Calculated properties

## As2 Ca1 Mg2 [P-3m1]
DFT (r2SCAN) results
field gradient Vzz (Ca): -0.10 ×10²¹ V/m²
field gradient's asymmetry (Ca): 0.00
quadrupole coupling size (Ca): 0.098 MHz
highest NQR line (Ca): 0.021 MHz
field gradient Vzz (Mg): 0.26 ×10²¹ V/m²
field gradient's asymmetry (Mg): 0.00

## Mg2 O4 Zr1 [Pbam]
DFT (r2SCAN) results
lowest optical phonon at the zone centre (negative if imaginary): 46.89 cm⁻¹

## LiHoPd6O8 [Pm-3]
hybrid DFT (HSE06) results
remark: 4f levels left out
calculated band gap: 0.5 eV

## Cu1 Fe2 N1 Ni1 [P4/mmm]
DFT (r2SCAN) results
mean Bader charge (Fe): 0.71 e
mean Bader charge (Ni): 0.25 e
mean Bader charge (Cu): -0.21 e
mean Bader charge (N): -1.46 e

## GaN channel with an a-Mg$_{2}$Sc$_{2}$O$_{5}$ dielectric
dielectric-dependent PBE0 results
remark: a learned potential made the glass
calculated insulator gap: 5.770 eV

## Ca2 Mg1 Mo1 O6 [Fm-3m]
DFT (PBEsol) results
remark: doubtful
mean electron effective mass: 0.99 m_e

## Li2 P2 S6 [C2/m], electrons as charge carriers
r²SCAN with spin–orbit coupling results
Seebeck coefficient at 300 K (doping 1e+18 per cm³): -568 μV/K
Seebeck coefficient at 300 K (doping 1e+19 per cm³): -370 μV/K
Seebeck coefficient at 300 K (doping 1e+20 per cm³): -182 μV/K
Seebeck coefficient at 300 K (doping 1e+21 per cm³): -60 μV/K

## Ge1 Hf1 Ir1 [Pnma]
DFT (PBEsol) results
net magnetic moment: 0.0 μB/atom

## Sr$_{3}$P$_{2}$O$_{8}$(01-12) (R-3m) covered by ThNi$_{2}$(10-11) (P6/mmm), lattice match 2
r²SCAN+rVV10 with HSE06 band edges results
remark: this method failed a lab check: a barrier's change between two metals on one substrate
electron barrier: 2.54 eV
hole barrier: 4.99 eV

## moganite (SiO2) [C2/c], -0.8% biaxial strain in the (010) plane
HSE06+BSE results
binding energy of the lowest direct exciton: 1.082 eV
refractive index at 589 nm with excitons: 1.609
experiment: unstrained SiO2 (quartz, P3121): refractive index = 1.55 (average index); unstrained SiO2 (α-quartz, P3121): exciton binding energy = 0.6 eV (single crystal, approximate, absorption edge minus first exciton peak)

## Mo1 V1 W1 [I4mm]
DFT (r2SCAN) results
states at the Fermi level: 0.38 per eV per atom

## N1 Pt1 Rh1 Sr2 [P4/mmm]
hybrid DFT (HSE06) results
sizes of the largest moments within atomic spheres (Rh): 0.59 μB

## Cu2 Sc1 Zn10 [Fmmm]
DFT (r2SCAN) results
interband ε2 (3 eV): 22
interband ε2 (5 eV): 4.8

## Mg2 Ni1 O8 Ta2 [C2/c]
r²SCAN+U shifted to the HSE06 gap results
onset of direct absorption at 1 per μm: 5.34 eV
calculated onset above band gap: 0.42 eV
onset of direct absorption at 10 per μm: 5.63 eV
direct absorption at 589 nm: 0.00 per μm
efficiency of an ideal solar cell 0.5 μm thick by direct absorption: 0.0 %

## BaTi2(P2O7)2 [C2/c]
r²SCAN+U results
net magnetic moment: 0.1 μB/atom

## ordered Si$_{0.5}$Sn$_{0.5}$ [P3m1], -1.2% isotropic strain within the (10-10) plane
DFT (PBEsol) results
density of states within about 0.2 eV of the Fermi level: 0.192 states/eV per atom
Drude plasma energy (mean over directions): 2.235 eV
resistivity times mean free path, ρλ (mean over directions): 51.88 10⁻¹⁶ Ω m²
energy relative to the unstrained cell: 2.237 meV/atom
mean in-plane stress, positive in tension: -1.205 GPa

## AlInAs$_{2}$(001) (P-4m2) [zincblende (100)] on a SrTiN$_{2}$(001) (P4/nmm) substrate
r²SCAN+rVV10 with HSE06 band edges results
valence offset (film less substrate): -0.65 eV
conduction offset (film less substrate): -1.17 eV

## Ag1 Al4 Cu2 Ir1 [P3m1]
hybrid DFT (HSE06) results
remark: doubtful: it includes the strain energy of another functional's geometry
formation energy: -0.4 eV/atom

## Pb2HgS2Te [Cm]
hybrid DFT (HSE06) results
calculated band gap: 0.8 eV

## Ag1 Au4 Ga3 Y2 [P-4m2]
DFT (r2SCAN) results
colour CIELAB (L*): 80
colour CIELAB (a*): 7
colour CIELAB (b*): 16
colour CIELAB (C*): 18

## ZnAl$_{2}$Se$_{4}$(100) (I-4) covered by Ta(110) (Im-3m)
r²SCAN+rVV10 with HSE06 band edges results
remark: this method failed a lab check: a barrier's change between two metals on one substrate
electron barrier: 1.67 eV
hole barrier: 1.56 eV

## Ca6 Ga2 Ru1 [P-62m]
DFT (r2SCAN) results
electrons per atom (filled shells, Ru 4d): 8.5
band centre from the Fermi level (filled shells, Ru 4d): -1.02 eV
electrons per atom (filled shells, Ga 4s): 1.7
band centre from the Fermi level (filled shells, Ga 4s): -5.70 eV
electrons per atom (filled shells, Ga 4p): 3.2
band centre from the Fermi level (filled shells, Ga 4p): -1.04 eV

## Mo3 V5 [P4/mmm]
TPSS results
density of states within about 0.2 eV of the Fermi level: 1.056 states/eV per atom

## Ag2 S2 Se2 Si1 Sr1 [C2], (10-1) face, Se-terminated, with S beneath, from the bulk band edges
hybrid DFT (HSE06) results
surface ionization energy: 5.2 eV